First-principles data

Task: estimate the r2SCAN meta-GGA result for I at the Te position (I_Te) in CdCu2SiS2Te2 (space group No. 5) (1 in 8).
Answer: unit-cell parameter a 12.31 Å, cell length b 5.836 Å, c 5.802 Å, doped-site bond distance d_avg, averaged over the 4 nearest neighbours 2.824 Å and relative change in mean atomic volume 1.339 %

Task: estimate the r2SCAN meta-GGA result for Ca at the Zn position (Ca_Zn) in ZnTe (space group No. 181) (1 in 12).
Answer: unit-cell parameter a 4.313 Å, c 9.923 Å, doped-site bond distance d_avg, averaged over the 4 nearest neighbours 2.987 Å and relative change in mean atomic volume 3.644 %